Computed values

formula & space group & system & theory & result \\
\hline
Cu$_{2}$SiSe$_{3}$ & Cmc2$_{1}$ & - & r²SCAN & isochoric molar heat capacity at 50 K 48.6 J/(mol K); isochoric molar heat capacity at 100 K 93.6 J/(mol K); isochoric molar heat capacity at 200 K 127.8 J/(mol K); isochoric molar heat capacity at 298 K 138.6 J/(mol K); isochoric molar heat capacity at 600 K 146.4 J/(mol K); isochoric molar heat capacity at 1000 K 148.8 J/(mol K) \\
FeRh4Al3 & P4/mmm & - & r²SCAN & E above hull 6 meV per atom; atomization energy per atom 5.59 eV atom⁻¹; total DOS at the Fermi energy 0.25 per eV per atom; bare electronic specific heat coefficient γ 4.64 mJ/(mol K²); density 8.59 g cm⁻³ \\
FeGe$_{2}$ & P4$_{2}$/mnm & - & PBEsol+DMFT & γ$_{el}$ 0.582 mJ/(mol K²) \\
KNbSi$_{3}$O$_{9}$ & P$\bar{6}$c2 & - & a learned potential, harmonic, at constant volume, on a structure that the potential relaxed and DFT didn't & harmonic heat capacity at 298 K by a learned potential 227 J/(mol K) \\
IrCuO4 & I41md & (110) surface, 4.4 Å film & PBEsol+DMFT & γ$_{el}$ 40.170 mJ/(mol K²) \\
Ba$_{2}$NiPtSe$_{6}$ & P$\bar{3}$m1 & - & PBEsol+DMFT & γ$_{el}$ 7.06 mJ/(mol K²) \\
Sc$_{3}$Rh$_{2}$Au & P4/mmm & - & r²SCAN & E above hull 20 meV per atom; atomization energy per atom 5.38 eV atom⁻¹; total DOS at the Fermi energy 0.44 per eV per atom; bare electronic specific heat coefficient γ 6.24 mJ/(mol K²); density 8.50 g cm⁻³; formation enthalpy with spin-orbit coupling -0.991 eV atom⁻¹ \\
CaRhBi2 & P4/nmm & - & r²SCAN+rVV10 & E above hull 32 meV per atom; atomization energy per atom 3.84 eV atom⁻¹; total DOS at the Fermi energy 0.51 per eV per atom; bare electronic specific heat coefficient γ 4.80 mJ/(mol K²); density 9.20 g cm⁻³; formation enthalpy with spin-orbit coupling -0.527 eV atom⁻¹ \\
VMn$_{2}$Ge & P4/mmm & - & PBEsol+DMFT & γ$_{el}$ 18.116 mJ/(mol K²) \\
Ba$_{3}$In$_{3}$Ga$_{2}$ & P6$_{3}$/mmc & - & r²SCAN & E above hull 69 meV per atom; atomization energy per atom 2.91 eV atom⁻¹; total DOS at the Fermi energy 0.46 per eV per atom; bare electronic specific heat coefficient γ 8.72 mJ/(mol K²); density 5.88 g cm⁻³ \\
olivine-type Li$_{2}$ZnBr$_{4}$ & - & - & r²SCAN & isochoric molar heat capacity at 50 K 74.9 J/(mol K); isochoric molar heat capacity at 100 K 126.7 J/(mol K); isochoric molar heat capacity at 200 K 158.9 J/(mol K); isochoric molar heat capacity at 298 K 167.3 J/(mol K); isochoric molar heat capacity at 600 K 172.9 J/(mol K); isochoric molar heat capacity at 1000 K 173.6 J/(mol K) \\
Ca$_{2}$Mg$_{3}$Ag$_{2}$ & C2/m & - & r²SCAN & E above hull 3 meV per atom; atomization energy per atom 2.38 eV atom⁻¹; total DOS at the Fermi energy 0.46 per eV per atom; bare electronic specific heat coefficient γ 7.63 mJ/(mol K²); density 3.54 g cm⁻³ \\